Computed values

Within r2SCAN with HSE06 band edges, an O monovacancy in alpha-Bi2O3 in P21/c (Wyckoff site 4e at 0.28, 0.2, 0.21, growth conditions giving the lowest defect formation energy) (remark: further charges may be stable) is found to have a formation energy for EF in the middle of the band gap of 0.61 eV.

Within r2SCAN with HSE06 band edges, a La dopant on a Sr site in tetragonal Al1 Ba1 F1 O4 Sr2 in I4/mcm (at the chemical potential limit most favorable to the defect) (remark: further charges may be stable) is found to have a formation energy for EF in the middle of the band gap of -0.52 eV.